Calculated properties

DFT-PBEsol run on tetragonal Sn₂AlGaMn₂ in P4mm finished: cell volume = 101.3 Å³, number of formula units Z = 1
vdW-DF2 run on rhombohedral AlLiO₂ in R3m finished: conventional cell volume (hexagonal axes, Z = 3) = 126.6 Å³
DFT-r2SCAN run on YOsIr in Imma finished: unit-cell volume (Z = 4) = 214.9 Å³
r2SCAN+rVV10 run on trigonal Ag₂SbTe₃ in P-3m1 finished: unit-cell volume = 159.1 Å³, number of formula units Z = 1
rSCAN run on Nb2CGe MAX phase in P63/mmc finished: volume of the unit cell = 115.7 Å³, number of atoms in the cell = 8, volume per atom = 14.46 Å³
SevenNet-0 (machine-learned potential) run on PbRu3O8 in Cmmm finished: conventional cell volume = 283.5 Å³, number of formula units Z = 2
DFT-r2SCAN run on trigonal CrTlTe₂ in P-3m1 finished: conventional cell volume (Z = 1) = 116.4 Å³
r2SCAN+rVV10 run on monoclinic ZnNi₄Sb in C2/m finished: unit cell volume (Z = 2) = 146.8 Å³